Sr2AuRhO6 [C2/m] | HSE06 | optical dielectric constant: 6.17 | index of refraction: 2.48 | optical birefringence: 0.357 | R (below Eg): 0.181 | optical polarizability: 20.9 Å³ per formula unit
K2Te3 [Pnma], element: Te | r²SCAN, with a core hole | site-averaged tellurium 3d5/2 XPS binding energy calculated with a core hole: 572.41 eV | site-to-site spread in Te 3d5/2 binding energy (max − min): 1.08 eV